Calculated properties

Task: estimate the MS-B86bl result for tetragonal PtCo₃Al₄ (P4/mmm).
Answer: volume of the unit cell (8 atoms) 97.12 Å³

Q: What does r2SCAN give for orthorhombic PdVO₃ (Cmcm)?
A: The volume of the unit cell is 317.4 Å³, the number of formula units Z is 4 and the volume per atom is 15.87 Å³.

Task: estimate the r2SCAN+D3(BJ) result for tetragonal HBr (I4mm) (remark: doubtful).
Answer: volume of the unit cell 94.24 Å³, number of atoms in the cell 4 and volume per atom 23.56 Å³

Task: estimate the PBE+U result for tetragonal KMn₂Nb₃O₁₀ (P4/mmm).
Answer: volume of the unit cell (16 atoms) 235.2 Å³

Task: estimate the r2SCAN+U result for monoclinic Mn₃Sb(PO₄)₄ (Cm).
Answer: volume of the unit cell (96 atoms) 1168 Å³

Q: What does r2SCAN+rVV10 give for rhombohedral K₃Au₃P₂ (R3̄m)?
A: The volume of the unit cell (hexagonal axes, Z = 3) is 622.8 Å³.

Task: estimate the r2SCAN result for cubic Ti₃Zn (Pm3̄n).
Answer: volume of the unit cell (Z = 2) 127.8 Å³

Q: What does HISS give for tetragonal In₃PBi₂ (P4/mmm)?
A: The volume of the unit cell (6 atoms) is 154.5 Å³.